DFT results

At the r2SCAN+rVV10 level, Sb₂SeS₂ (space group No. 62) shows an energy above the convex hull of 89 meV atom⁻¹, a cohesive energy Ec of 3.11 eV atom⁻¹, a crystallographic density Dx of 4.57 g/cm³ and a DFT+SOC formation energy of -0.212 eV atom⁻¹.